At the HSE06 level, AlLaSe2 in Cm, No. 8 (pressure: 3 GPa) shows a distance from Al to its farthest first-shell neighbor of 2.582 Å and a dilatation ΔV/V of -4.592 %.
At the HSE06+D3 level, GaAlS3 in Cmc21 shows a distance from Al to its farthest first-shell neighbor of 2.488 Å.